Simulation summary

C10H11NO4S [P-1] by r2SCAN+rVV10 shifted to the HSE06 gap => refractive index at 589 nm (at 21° from c) 1.59, refractive index at 589 nm (at 44° from a) 1.84, refractive index at 589 nm (at 38° from b) 1.98